Calculated properties

We ran r2SCAN+rVV10 shifted to the HSE06 gap on C15H14BrNO4 (No. 1) and found that its refractive index at 589 nm (at 53° from c) is 1.62, its refractive index at 589 nm (at 28° from b) is 1.77 and its refractive index at 589 nm (at 23° from a) is 1.81.
We ran r²SCAN on Ca2Cu2HfS5 (No. 12) and found that its mean Bader basin volume (Ca) is 13.5 Å³, its mean Bader basin volume (Cu) is 12.7 Å³, its mean Bader basin volume (Hf) is 12.2 Å³ and its mean Bader basin volume (S) is 25.7 Å³.
When LaNaOSe (P4/nmm) is calculated with BEEF-vdW, the lowest optical phonon at the zone centre (negative if imaginary) is 67.43 cm⁻¹.
When KNiIO6 (potassium nickel(IV) periodate) (No. 149) is calculated with r²SCAN (remark: signs depend on the cell's orientation), the second-harmonic coefficient (d22) is 12.4 pm/V.